DFT results

Crystal & Symmetry & Method & Energy above the ground-state hull [meV atom⁻¹] & Crystal binding energy relative to isolated atoms [eV/atom] & Density of states at the Fermi level [per eV per atom] & Unrenormalised electronic heat capacity coefficient [mJ/(mol K²)] & Density ρ [g/cc] & Formation enthalpy with spin-orbit coupling [eV/atom] \\
\hline
AuCeGeH & P4/nmm & r2SCAN meta-GGA & 8 & 4.08 & 0.61 & 5.72 & 9.92 & -0.685 \\